Compound & Space group & Method & Remark & Result \\
\hline
V9Ga2Sn & Pmmm & r²SCAN & - & net spin moment 0.00 Bohr magnetons per atom \\
K5HCl4 & R-3m & r2SCAN+rVV10 & - & energy above the convex hull 8 meV/atom; cohesive energy of the solid 3.10 eV/atom; crystal density 1.95 g cm⁻³ \\
CaFe2O4-type strontium indate & - & LDA & - & enthalpy of formation -2.30 eV/atom \\
In2GaAl2P3Sb2 & C2 & PBEsol & - & m_e* 0.08 m₀ \\
interface between TiOs and AlGaN2(0001) & - & r²SCAN & - & interface energy per unit area 1.77 J/m² \\
Na2TlNpS4 & P2/m & HSE06 & HSE06 closes the semilocal gap, though in our runs on magnetic salts it nearly always widened so narrow a gap, so its electrons may have settled in another state & calculated electronic band gap 0.00 eV \\
Ca2Ir3Ge4 & Cmce & r²SCAN & - & real part ε_1 of the complex permittivity for 633 nm light 1.3; imaginary part of the dielectric constant at a wavelength of 633 nm 15 \\
Cd2(SO4)(OH)2 & C2/c & r²SCAN & - & high-frequency relative permittivity 2.89; ionic dielectric constant ε_ion 4.77; refractive index (RI) 1.70; Δn 0.036; below-bandgap Fresnel reflectance 0.067; α_e 12.0 Å³ per formula unit \\